Calculated properties

We ran r2SCAN on a nanosheet of NbS₂Te₂Zr (+2.4% in-plane biaxial strain) and found that its calculated electronic band gap is 0.00 eV.
We ran PBEsol on LiBPbO4 (I-4) and found that its lowest optical-branch frequency at the BZ center (negative for an imaginary mode) is 160.8 cm^-1, its relative permittivity ε_r (electronic contribution, averaged over directions) is 4.625, its mean phonon thermal conductivity κ_ph at a temperature of 300 K is 6.697 W/m-K, its κ_lat ⊥ c at room temperature is 6.800 W/m-K, its phonon thermal conductivity along the c-axis at room temperature is 6.492 W/m-K and its orientation-averaged phonon thermal conductivity at room temperature for isotopically pure material is 6.735 W/m-K.
When the (1 1 2) face of lutetium orthotantalate (I4₁/a) (against: SiC) is calculated with band alignment (HSE06, as a correction to r2SCAN), the HSE06 electron injection barrier from cubic SiC is 1.68 eV, the hole barrier height Φ_h from cubic-phase SiC (HSE06) is 2.13 eV and the HSE06 minimum band offset with respect to cubic SiC is 1.68 eV.
We ran r2SCAN+U on F₂FeO₄Rb₂S (P1̄) and found that its E_form is -2.20 eV/atom.
We ran r2SCAN on As₂BiK₃ (C2) and found that its mass density is 3.71 g/cm^3, its energy above the lowest-energy combination of other phases is 37 meV per atom and its crystal binding energy relative to isolated atoms is 2.28 eV/atom.
We ran WC on body-centered cubic metallic lithium (-1.5% (001) biaxial strain) and found that its calculated electronic band gap is 0.00 eV. As measured, unstrained Li (bcc, Im-3m) has a band gap of 0 eV (a metal, no gap).
When Ba₂HfO₆Pb (P4/mmm) is calculated with LDA, the G_H is 91.38 GPa, the modulus of elasticity (Hill average) is 230.2 GPa, the Poisson's ratio ν_H in the Hill approximation is 0.260, the polycrystalline longitudinal sound velocity is 5.708 km s⁻¹ and the speed of sound (shear waves, polycrystal) is 3.252 km s⁻¹.
When manganese monoxide (I4cm) is calculated with r2SCAN+U, the mass density is 3.95 g/cm^3 and the energy above the lowest-energy combination of other phases is 89 meV per atom. Measurements on MnO (Fm-3m) find a density of 5.4 g/cm³ (given as specific gravity).
We ran r2SCAN on InLiTe₄Zn₂ (I4̄2m) and found that its mass density is 5.16 g/cm^3, its energy above the lowest-energy combination of other phases is 9 meV per atom and its crystal binding energy relative to isolated atoms is 2.67 eV/atom.
When C₃Hf₂Ti (P3̄m1) is calculated with PBEsol, the bulk modulus B is 251 GPa.
We ran r2SCAN, for the best-conducting or the mean polarisation on BaSnGe4 (P6/mmm) and found that its energy ħω_pl of the lowest plasma resonance (highest-conductivity or mean polarisation) is 12.87 eV.
When La₂Th (P3̄m1) is calculated with PBEsol with the coupling to phonons, the Sommerfeld coefficient is 35.18 mJ/(mol K²).